{"compound": "AgTlTe2", "space_group": "I-4m2, No. 119", "method": "r2SCAN", "unit-cell volume [Å³]": 239.4, "number of atoms in the cell": 8}
{"compound": "bixbyite In2O3", "space_group": "Ia-3, No. 206", "method": "PBEsol", "unit cell volume [Å³]": 1049, "number of atoms in the cell": 80}
{"compound": "Pd4LaGd", "space_group": "F-43m, No. 216", "method": "PBEsol", "unit cell volume [Å³]": 452.1, "number of atoms in the cell": 24}
{"compound": "NiAsO3", "space_group": "R3", "method": "r2SCAN+U", "unit-cell volume (hexagonal axes, 30 atoms) [Å³]": 310.5, "volume per atom [Å³]": 10.35}
{"compound": "Nb2Ta2CN", "space_group": "P3m1, No. 156", "method": "HSE06", "volume of the unit cell [Å³]": 81.46, "number of atoms in the cell": 6}
{"compound": "CdMgTe2", "space_group": "Pmn2_1, No. 31", "method": "r2SCAN", "cell volume [Å³]": 276.3, "number of formula units Z": 2}
{"compound": "Mo2CoN3", "space_group": "P-31m, No. 162", "method": "r2SCAN", "cell volume (24 atoms) [Å³]": 232.3, "volume per atom [Å³]": 9.680}
{"compound": "ilmenite NaBiO3", "space_group": "R-3", "method": "r2SCAN+rVV10", "volume of the unit cell (hexagonal axes) [Å³]": 422.1, "number of atoms in the cell": 30}